According to GGA-PBE, Al3 As5 Ga3 N1 [Pmm2] has a unit cell volume of 255.6 Å³ and a number of formula units Z of 1.
According to PET-MAD-S 1.6 (machine-learned potential), Sr$_3$As$_2$ (strontium arsenide) [P$\bar{3}$m1] (remark: doubtful: it relaxed to a cell whose proportions differ from the given one's by over 8%) has a unit cell volume (Z = 1) of 168.3 Å³.
At the GGA-PBEsol level, rubidium silver indium bromide (Rb$_2$AgInBr$_6$) [Fm$\bar{3}$m] shows a volume of the unit cell of 1280 Å³ and a number of atoms in the cell of 40.
According to r2SCAN+rVV10, strontium antimonide (SrSb$_2$) [P2$_1$/m] has a cell volume (Z = 2) of 191.6 Å³.
According to GGA-PBEsol, Ti4InAl3 [Cmmm] has a volume of the conventional unit cell of 262.9 Å³, a number of formula units Z of 2 and a volume per atom of 16.43 Å³.
At the WC level, Ti2Ag [I4/mmm] shows a conventional cell volume (Z = 2) of 100.1 Å³.
According to r2SCAN meta-GGA, BaAg$_2$Sn$_2$ intermetallic [P4/nmm] has a unit cell volume (10 atoms) of 268.6 Å³ and a volume per atom of 26.86 Å³.
At the GGA-PBEsol level, Er (erbium metal) [P6$_3$/mmc] shows a unit-cell volume of 59.66 Å³ and a number of atoms in the cell of 2.
At the PET-OMat-S (machine-learned potential) level, AgCrS$_2$ (silver chromium disulfide) [R3m] shows a conventional cell volume (hexagonal axes) of 222.1 Å³, a number of formula units Z of 3 and a volume per atom of 18.50 Å³.
At the r2SCAN+rVV10 level, Cl2 Ga1 I3 Na4 [Cm] shows a unit-cell volume of 579.1 Å³, a number of atoms in the cell of 20 and a volume per atom of 28.95 Å³.
At the OFR2 level, HfTa2Fe3 [P4/mmm] shows a cell volume (Z = 1) of 85.99 Å³.
At the PET-OMat-S (machine-learned potential) level, Ti2CoNiSi2 [Pmc21] shows a volume of the conventional unit cell of 157.3 Å³ and a number of atoms in the cell of 12.
At the AM05 level, LaAgPb intermetallic [P6$_3$mc] shows a cell volume V (6 atoms) of 161.4 Å³ and a volume per atom of 26.89 Å³.
According to GGA-PBEsol, O6 Sb2 W1 [C2/m] has a cell volume (Z = 4) of 493.8 Å³ and a volume per atom of 13.72 Å³.
At the HSE06 hybrid DFT level, Al$_5$Zn intermetallic [P$\bar{6}$m2] shows a volume of the conventional unit cell of 97.87 Å³, a number of atoms in the cell of 6 and a volume per atom of 16.31 Å³.
According to r2SCAN meta-GGA, beryllium aluminum sulfide (BeAl$_2$S$_4$) [Pc] has a unit cell volume (Z = 2) of 271.3 Å³.
At the GGA-PBEsol level, Mg1 N4 Si2 Zn1 [I$\bar{4}$] shows a unit-cell volume of 166.5 Å³ and a number of atoms in the cell of 16.
According to rev-vdW-DF2, Br1 H3 Se1 [R3m] (remark: doubtful: it relaxed to a cell whose proportions differ from the given one's by over 8%) has a unit cell volume (hexagonal axes) of 243.8 Å³ and a number of formula units Z of 3.
At the GGA-PBEsol level, iron nitride (Fe$_3$N$_2$) [I4/mmm] (remark: not the ground state) shows a cell volume (Z = 2) of 87.76 Å³.
According to r2SCAN meta-GGA, S2 Se1 Sr6 Te3 [C2] has a cell volume V of 796.9 Å³ and a number of formula units Z of 2.
According to r2SCAN meta-GGA, sodium zinc phosphide (NaZnP) [P4/nmm] has a unit cell volume of 111.1 Å³, a number of atoms in the cell of 6 and a volume per atom of 18.52 Å³.
According to r2SCAN meta-GGA, Lu1 Nb1 O8 Si2 [I$\bar{4}$m2] has a unit-cell volume of 260.2 Å³ and a number of formula units Z of 2.
According to B3LYP, C11b tungsten disilicide has a unit cell volume of 82.98 Å³ and a number of formula units Z of 2.
At the GGA-PBEsol level, CdSn5Te5S [Cm] shows a conventional cell volume of 709.8 Å³, a number of atoms in the cell of 24 and a volume per atom of 29.58 Å³.